1. MgAgAs-type TmAuSn: HSE undoped thermopower S at room temperature with relaxation time inversely proportional to the DOS 84 uV/K, undoped thermopower S at 600 K with relaxation time inversely proportional to the DOS 44 uV/K, undoped thermopower S at 900 K with relaxation time inversely proportional to the DOS 32 uV/K
2. Ag1 Ba1 La1 S2 Te1 (Cmcm): r2SCAN + SOC undoped thermopower S at 900 K with relaxation time inversely proportional to the DOS -122 uV/K
3. HgF2 (Fm-3m): r2SCAN + SOC (remark: The undoped crystal's own electrons and holes change the coefficient by 10 μV/K or more up to 10¹⁸ per cm³ at 900 K, and the second set's often at heavier doping and lower temperature too. Those values hang on the gap, and on giving electrons and holes the same relaxation time. r2SCAN usually makes a gap too narrow. HSE06 gives these bands a gap of 2.48 eV) undoped thermopower S at 600 K with relaxation time inversely proportional to the DOS -904 uV/K, undoped thermopower S at 900 K with relaxation time inversely proportional to the DOS -591 uV/K
4. L12 Pt3Pb (Pm-3m): HSE06 + SOC undoped thermopower S at room temperature with relaxation time inversely proportional to the DOS -68 uV/K, undoped thermopower S at 600 K with relaxation time inversely proportional to the DOS -85 uV/K, undoped thermopower S at 900 K with relaxation time inversely proportional to the DOS -83 uV/K
5. orthorhombic copper germanium selenide (Imm2): r2SCAN + SOC (remark: The undoped crystal's own electrons and holes change the coefficient by 10 μV/K or more up to 10²¹ per cm³ at 300 K, up to 10²¹ at 600 K and up to 10²¹ at 900 K, and the second set's often at heavier doping and lower temperature too. Those values, of which some even have their sign reversed, hang on the overlap, and on giving electrons and holes the same relaxation time. r2SCAN can close a real gap) undoped thermopower S at room temperature with relaxation time inversely proportional to the DOS -21 uV/K, undoped thermopower S at 600 K with relaxation time inversely proportional to the DOS -37 uV/K, undoped thermopower S at 900 K with relaxation time inversely proportional to the DOS -44 uV/K
6. Ba2 O6 U1 Zn1 (Fm-3m): r2SCAN + SOC undoped thermopower S at 900 K with relaxation time inversely proportional to the DOS 958 uV/K
7. Sb2 Se2 Te1 (R-3m): HSE06 + SOC undoped thermopower S at room temperature with relaxation time inversely proportional to the DOS -478 uV/K, undoped thermopower S at 600 K with relaxation time inversely proportional to the DOS -302 uV/K, undoped thermopower S at 900 K with relaxation time inversely proportional to the DOS -206 uV/K
8. half-Heusler ErAuSn (F-43m): r2SCAN + SOC (remark: The undoped crystal's own electrons and holes change the coefficient by 10 μV/K or more up to 10²⁰ per cm³ at 300 K, up to 10²⁰ at 600 K and up to 10²⁰ at 900 K, and the second set's often at heavier doping and lower temperature too. Those values, of which some even have their sign reversed, hang on the overlap, and on giving electrons and holes the same relaxation time. r2SCAN can close a real gap. In the DFT code and without spin-orbit coupling, HSE06 gives these bands a gap of 0.20 eV) undoped thermopower S at room temperature with relaxation time inversely proportional to the DOS 39 uV/K, undoped thermopower S at 600 K with relaxation time inversely proportional to the DOS 29 uV/K, undoped thermopower S at 900 K with relaxation time inversely proportional to the DOS 19 uV/K
9. Sb1 Sc1 Te3 (Pnma): HSE06 + SOC undoped thermopower S at 600 K with relaxation time inversely proportional to the DOS -221 uV/K, undoped thermopower S at 900 K with relaxation time inversely proportional to the DOS -175 uV/K
10. Ca1 Cu1 S2 Se1 Y1 (Cmcm): r2SCAN + SOC undoped thermopower S at 900 K with relaxation time inversely proportional to the DOS -656 uV/K
11. CdI2-type tin diselenide: HSE06 + SOC undoped thermopower S at 600 K with relaxation time inversely proportional to the DOS -872 uV/K, undoped thermopower S at 900 K with relaxation time inversely proportional to the DOS -635 uV/K
12. Au2 S1 Te1 (Cm): HSE06 + SOC undoped thermopower S at room temperature with relaxation time inversely proportional to the DOS -73 uV/K, undoped thermopower S at 600 K with relaxation time inversely proportional to the DOS -68 uV/K, undoped thermopower S at 900 K with relaxation time inversely proportional to the DOS -66 uV/K
13. Al2 As3 In1 (Cc): r2SCAN + SOC undoped thermopower S at 900 K with relaxation time inversely proportional to the DOS -673 uV/K
14. Ca1 Sn1 Zn1 (P6_3/mmc): r2SCAN + SOC (remark: The undoped crystal's own electrons and holes change the coefficient by 10 μV/K or more up to 10²⁰ per cm³ at 300 K, up to 10²⁰ at 600 K and up to 10²⁰ at 900 K, and the second set's often at heavier doping and lower temperature too. Those values, of which some even have their sign reversed, hang on the overlap, and on giving electrons and holes the same relaxation time. r2SCAN can close a real gap. HSE06 gives these bands no gap) undoped thermopower S at room temperature with relaxation time inversely proportional to the DOS 30 uV/K, undoped thermopower S at 600 K with relaxation time inversely proportional to the DOS 52 uV/K, undoped thermopower S at 900 K with relaxation time inversely proportional to the DOS 44 uV/K
15. Ba2Cu2ThS5 (C2/m): HSE06 + SOC undoped thermopower S at 900 K with relaxation time inversely proportional to the DOS -928 uV/K
16. Ca4In2N (I41/amd): r2SCAN + SOC (remark: The undoped crystal's own electrons and holes change the coefficient by 10 μV/K or more up to 10²⁰ per cm³ at 300 K, up to 10²¹ at 600 K and up to 10²¹ at 900 K, and the second set's often at heavier doping and lower temperature too. Those values hang on the overlap, and on giving electrons and holes the same relaxation time. r2SCAN can close a real gap. HSE06 gives these bands no gap) undoped thermopower S at room temperature with relaxation time inversely proportional to the DOS -15 uV/K